LuY3O6 (space group C2), interstitial O, in the growth that favours it most; r²SCAN with HSE06 band edges; E<sub>f</sub>(q = 0, E<sub>F</sub> = E<sub>VBM</sub>): 2.04 eV; E<sub>f</sub>(q = -1, E<sub>F</sub> = E<sub>VBM</sub>): 4.16 eV; E<sub>f</sub>(q = -2, E<sub>F</sub> = E<sub>VBM</sub>): 5.92 eV
stibiocolumbite (NbSbO<sub>4</sub>), antimony-site vacancy (V<sub>Sb</sub>), in the growth regime where the defect forms most readily; r²SCAN with HSE06 band edges (remark: further charges may be stable); E<sub>f</sub>(q = +1, E<sub>F</sub> = E<sub>VBM</sub>): 4.28 eV; E<sub>f</sub>(q = -1, E<sub>F</sub> = E<sub>VBM</sub>): 5.00 eV; E<sub>f</sub>(q = -3, E<sub>F</sub> = E<sub>VBM</sub>): 6.95 eV
ordered Mg<sub>0.5</sub>Zn<sub>0.5</sub>O (space group R-3m), substitutional fluorine impurity at the oxygen site (F<sub>O</sub>), in the growth regime where the defect forms most readily; r²SCAN with HSE06 band edges; E<sub>f</sub>(q = +1, E<sub>F</sub> = E<sub>VBM</sub>): -2.37 eV; E<sub>f</sub>(q = 0, E<sub>F</sub> = E<sub>VBM</sub>): 2.09 eV; E<sub>f</sub>(q = -1, E<sub>F</sub> = E<sub>VBM</sub>): 7.32 eV
lithium niobate-type zinc metagermanate, oxygen-site vacancy (V<sub>O</sub>), in the growth regime where the defect forms most readily; r²SCAN with HSE06 band edges (remark: further charges may be stable); E<sub>f</sub>(q = +2, E<sub>F</sub> = E<sub>VBM</sub>): -3.54 eV; E<sub>f</sub>(q = +1, E<sub>F</sub> = E<sub>VBM</sub>): -0.69 eV; E<sub>f</sub>(q = 0, E<sub>F</sub> = E<sub>VBM</sub>): 1.93 eV
Zn<sub>2</sub>MoO<sub>4</sub>(TeO<sub>3</sub>) (space group P2<sub>1</sub>), substitutional thulium impurity at the tellurium site (Tm<sub>Te</sub>), in the growth regime where the defect forms most readily; r²SCAN with HSE06 band edges; E<sub>f</sub>(q = 0, E<sub>F</sub> = E<sub>VBM</sub>): 3.19 eV; E<sub>f</sub>(q = -1, E<sub>F</sub> = E<sub>VBM</sub>): 5.37 eV
Sr2GaNbO6 (space group I4/m), Pr on Sr's site, in the growth that favours it most; r²SCAN with HSE06 band edges (remark: further charges may be stable); E<sub>f</sub>(q = +1, E<sub>F</sub> = E<sub>VBM</sub>): -3.38 eV
MgZn2O3 (space group Imm2), interstitial Mg, in the growth that favours it most; r²SCAN with HSE06 band edges (remark: further charges may be stable); E<sub>f</sub>(q = +2, E<sub>F</sub> = E<sub>VBM</sub>): -1.46 eV
potassium lanthanum telluride KLaTe<sub>2</sub> (space group R-3m), lanthanum-site vacancy (V<sub>La</sub>), in the growth regime where the defect forms most readily; r²SCAN+rVV10 with HSE06 band edges (remark: further charges may be stable); E<sub>f</sub>(q = +3, E<sub>F</sub> = E<sub>VBM</sub>): 1.10 eV; E<sub>f</sub>(q = +2, E<sub>F</sub> = E<sub>VBM</sub>): 1.26 eV; E<sub>f</sub>(q = +1, E<sub>F</sub> = E<sub>VBM</sub>): 1.67 eV; E<sub>f</sub>(q = 0, E<sub>F</sub> = E<sub>VBM</sub>): 3.12 eV; E<sub>f</sub>(q = -1, E<sub>F</sub> = E<sub>VBM</sub>): 3.65 eV; E<sub>f</sub>(q = -2, E<sub>F</sub> = E<sub>VBM</sub>): 4.37 eV
calcium zirconium vanadium oxide CaZrV<sub>2</sub>O<sub>8</sub> (space group I-4m2), calcium-site vacancy (v<sub>Ca</sub>), in the growth regime where the defect forms most readily; r²SCAN with HSE06 band edges (remark: further charges may be stable); E<sub>f</sub>(q = +4, E<sub>F</sub> = E<sub>VBM</sub>): -0.03 eV; E<sub>f</sub>(q = +3, E<sub>F</sub> = E<sub>VBM</sub>): 0.70 eV; E<sub>f</sub>(q = +2, E<sub>F</sub> = E<sub>VBM</sub>): 1.93 eV; E<sub>f</sub>(q = 0, E<sub>F</sub> = E<sub>VBM</sub>): 4.21 eV; E<sub>f</sub>(q = -2, E<sub>F</sub> = E<sub>VBM</sub>): 7.27 eV
ordered Mg<sub>0.5</sub>Zn<sub>0.5</sub>Se<sub>0.5</sub>S<sub>0.5</sub> (space group P3m1), substitutional lithium impurity at the magnesium site (Li<sub>Mg</sub>), in the growth regime where the defect forms most readily; r²SCAN with HSE06 band edges (remark: further charges may be stable); E<sub>f</sub>(q = +1, E<sub>F</sub> = E<sub>VBM</sub>): 0.82 eV; E<sub>f</sub>(q = 0, E<sub>F</sub> = E<sub>VBM</sub>): 0.75 eV; E<sub>f</sub>(q = -1, E<sub>F</sub> = E<sub>VBM</sub>): 1.61 eV
LiNbO3-type zinc tin trioxide, tin self-interstitial (Sn<sub>i</sub>), in the growth regime where the defect forms most readily; r²SCAN with HSE06 band edges (remark: further charges may be stable); E<sub>f</sub>(q = +4, E<sub>F</sub> = E<sub>VBM</sub>): -7.98 eV
Ca3InP3 (space group Pnma), La on Ca's site, site 4c at 0.07 0.25 0.1, in the growth that favours it most; r²SCAN with HSE06 band edges; E<sub>f</sub>(q = +1, E<sub>F</sub> = E<sub>VBM</sub>): -0.47 eV; E<sub>f</sub>(q = 0, E<sub>F</sub> = E<sub>VBM</sub>): 1.19 eV; E<sub>f</sub>(q = -1, E<sub>F</sub> = E<sub>VBM</sub>): 2.92 eV
TiGe2O6 (space group C2/c), Al on Ti's site, in the growth that favours it most; r²SCAN with HSE06 band edges; E<sub>f</sub>(q = -1, E<sub>F</sub> = E<sub>VBM</sub>): 3.32 eV
GaPoBr (space group P21/c), interstitial Po, in the growth that favours it most; r²SCAN+rVV10 with HSE06 band edges (remark: further charges may be stable); E<sub>f</sub>(q = +2, E<sub>F</sub> = E<sub>VBM</sub>): 0.39 eV; E<sub>f</sub>(q = +1, E<sub>F</sub> = E<sub>VBM</sub>): 1.28 eV; E<sub>f</sub>(q = 0, E<sub>F</sub> = E<sub>VBM</sub>): 2.01 eV; E<sub>f</sub>(q = -1, E<sub>F</sub> = E<sub>VBM</sub>): 3.81 eV
InSiTe3 (space group P-31m), F on Te's site, in the growth that favours it most; r²SCAN+rVV10 with HSE06 band edges (remark: further charges may be stable); E<sub>f</sub>(q = +1, E<sub>F</sub> = E<sub>VBM</sub>): 0.34 eV; E<sub>f</sub>(q = 0, E<sub>F</sub> = E<sub>VBM</sub>): 1.28 eV; E<sub>f</sub>(q = -1, E<sub>F</sub> = E<sub>VBM</sub>): 2.91 eV
AgCuHgGeS<sub>4</sub> (space group I-4), silver antisite on the mercury site (Ag<sub>Hg</sub>), in the growth regime where the defect forms most readily; r²SCAN with HSE06 band edges; E<sub>f</sub>(q = 0, E<sub>F</sub> = E<sub>VBM</sub>): 0.85 eV; E<sub>f</sub>(q = -1, E<sub>F</sub> = E<sub>VBM</sub>): 0.90 eV
X1-yttrium oxyorthosilicate, substitutional iron impurity at the yttrium site (Fe<sub>Y</sub>), Wyckoff site 4e at 0.03, 0.13, 0.23, growth conditions giving the lowest defect formation energy; r²SCAN with HSE06 band edges; E<sub>f</sub>(q = -1, E<sub>F</sub> = E<sub>VBM</sub>): 4.50 eV; E<sub>f</sub>(q = -2, E<sub>F</sub> = E<sub>VBM</sub>): 10.03 eV
indium titanate (space group Pnma), substitutional fluorine impurity at the oxygen site (F<sub>O</sub>), 4c position, (x, y, z) = (0.37, 0.25, 0.15), growth chemical potentials minimizing the defect's E<sub>form</sub>; r²SCAN with HSE06 band edges; E<sub>f</sub>(q = +1, E<sub>F</sub> = E<sub>VBM</sub>): -3.15 eV; E<sub>f</sub>(q = 0, E<sub>F</sub> = E<sub>VBM</sub>): 0.53 eV
double perovskite Sr₂MgUO₆, antisite magnesium on the uranium sublattice (MgU), at the defect's most favorable μ limit; r²SCAN with HSE06 band edges; E<sub>f</sub>(q = -1, E<sub>F</sub> = E<sub>VBM</sub>): 7.03 eV; E<sub>f</sub>(q = -3, E<sub>F</sub> = E<sub>VBM</sub>): 10.71 eV; E<sub>f</sub>(q = -4, E<sub>F</sub> = E<sub>VBM</sub>): 13.08 eV
CdSnAsP (space group I2<sub>1</sub>2<sub>1</sub>2<sub>1</sub>), tin-site vacancy (V<sub>Sn</sub>), in the growth regime where the defect forms most readily; r²SCAN+rVV10 with HSE06 band edges; E<sub>f</sub>(q = +2, E<sub>F</sub> = E<sub>VBM</sub>): 1.58 eV; E<sub>f</sub>(q = +1, E<sub>F</sub> = E<sub>VBM</sub>): 1.73 eV; E<sub>f</sub>(q = 0, E<sub>F</sub> = E<sub>VBM</sub>): 1.59 eV; E<sub>f</sub>(q = -1, E<sub>F</sub> = E<sub>VBM</sub>): 2.93 eV
kesterite Cu2ZnSnSe4 (space group I-4), Pr on Cu's site, site 2a at 0 0 0, in the growth that favours it most; r²SCAN with HSE06 band edges (remark: further charges may be stable); E<sub>f</sub>(q = +2, E<sub>F</sub> = E<sub>VBM</sub>): 1.61 eV; E<sub>f</sub>(q = +1, E<sub>F</sub> = E<sub>VBM</sub>): 2.37 eV; E<sub>f</sub>(q = 0, E<sub>F</sub> = E<sub>VBM</sub>): 3.15 eV
Mg2P2Se6 (space group R-3), Sb on Se's site, in the growth that favours it most; r²SCAN+rVV10 with HSE06 band edges; E<sub>f</sub>(q = +2, E<sub>F</sub> = E<sub>VBM</sub>): 0.85 eV; E<sub>f</sub>(q = 0, E<sub>F</sub> = E<sub>VBM</sub>): 2.03 eV; E<sub>f</sub>(q = -1, E<sub>F</sub> = E<sub>VBM</sub>): 3.49 eV
Sr3Ga4O9 (space group P-1), interstitial H, in the growth that favours it most; r²SCAN with HSE06 band edges; E<sub>f</sub>(q = +1, E<sub>F</sub> = E<sub>VBM</sub>): -2.03 eV; E<sub>f</sub>(q = -1, E<sub>F</sub> = E<sub>VBM</sub>): 5.27 eV
low-temperature Ag<sub>7</sub>PS<sub>6</sub> argyrodite, substitutional fluorine impurity at the sulfur site (F<sub>S</sub>), 12b site (0.11, 0.62, 0.12), under growth conditions most favorable to the defect; r²SCAN with HSE06 band edges; E<sub>f</sub>(q = +1, E<sub>F</sub> = E<sub>VBM</sub>): -0.17 eV; E<sub>f</sub>(q = -1, E<sub>F</sub> = E<sub>VBM</sub>): 2.62 eV